Simulation summary

Calculations on SnAsSe₃ in No. 160 with r2SCAN+rVV10 yield a cell volume V (hexagonal axes) of 365.7 Å³, a number of atoms in the cell of 15 and a volume per atom of 24.38 Å³. With PBEsol, we obtain for Cs₂CaBrClI₂ in No. 71 a volume of the conventional unit cell of 576.1 Å³ and a number of atoms in the cell of 14. With PBE+D3(BJ), we obtain for In₆Te₂SeS₃ in No. 8 a cell volume of 714.0 Å³ and a number of atoms in the cell of 24. With r2SCAN+rVV10, we obtain for KSiB₃ in No. 58 a conventional cell volume of 257.0 Å³ and a number of atoms in the cell of 20. Calculations on ZrP₂ in No. 62 with MACE-MPA-0 (machine-learned potential) yield a cell volume (Z = 4) of 194.7 Å³. With r2SCAN+rVV10, we obtain for Ta5WNb6 in Immm a unit cell volume (Z = 2) of 424.1 Å³. Calculations on Sr₃AlAs₃ in No. 64 with r2SCAN+rVV10 yield a unit-cell volume of 1593 Å³ and a number of formula units Z of 8. Calculations on Ga₂Se₂S in No. 8 with HSE06+D3(BJ) yield a unit-cell volume of 425.5 Å³, a number of formula units Z of 4 and a volume per atom of 21.27 Å³. Calculations on SrCuSeF in P4/nmm with LDA yield a cell volume V of 135.0 Å³ and a number of atoms in the cell of 8. Calculations on Pb₄S₂SeTe in No. 99 with PET-OMat-S (machine-learned potential) yield a cell volume of 242.9 Å³, a number of formula units Z of 1 and a volume per atom of 30.36 Å³. With optB86b-vdW, we obtain for NaCl-type SrO a volume of the unit cell (Z = 4) of 137.0 Å³ and a volume per atom of 17.12 Å³. With r2SCAN, we obtain for SrFe₂OS₂ in No. 59 a unit cell volume (12 atoms) of 224.6 Å³ and a volume per atom of 18.72 Å³. Calculations on zinc-blende SiGe in F-43m with PET-OMAD-S (machine-learned potential) yield a unit-cell volume of 169.6 Å³ and a number of formula units Z of 4. Calculations on La₂MgNiO₆ in No. 148 with r2SCAN+rVV10 yield a volume of the unit cell (hexagonal axes, Z = 3) of 338.4 Å³. Calculations on PbCdF₆ in No. 148 with r2SCAN yield a unit cell volume (hexagonal axes, 24 atoms) of 374.2 Å³. Calculations on Ti₆PtAg in No. 200 with r2SCAN+rVV10 yield a volume of the unit cell of 129.2 Å³ and a number of atoms in the cell of 8. Calculations on MgNi₂O₃ in No. 71 with MACE-MPA-0 (machine-learned potential) yield a cell volume V of 115.5 Å³, a number of atoms in the cell of 12 and a volume per atom of 9.624 Å³. Calculations on MoRuAg in No. 107 with HSE06 yield a cell volume (6 atoms) of 94.39 Å³. With r2SCAN, we obtain for W₂CSi in No. 187 a unit-cell volume (Z = 1) of 50.19 Å³. With r2SCAN, we obtain for Ta₅Mo in No. 12 a cell volume V (Z = 2) of 211.1 Å³. With MACE-MPA-0 (machine-learned potential), we obtain for TiMoMn₄ in No. 216 a volume of the unit cell (Z = 4) of 303.4 Å³ and a volume per atom of 12.64 Å³. Calculations on MgCdPbHgSe₄ in No. 82 with HSE06 yield a cell volume V of 494.6 Å³ and a number of formula units Z of 2. With r2SCAN, we obtain for Ba2Sm2Mn4O11 in Ibam a cell volume V (76 atoms) of 946.2 Å³. Calculations on Ca₂LaPd₂ in No. 148 with r2SCAN yield a unit-cell volume (hexagonal axes) of 1219 Å³ and a number of formula units Z of 9.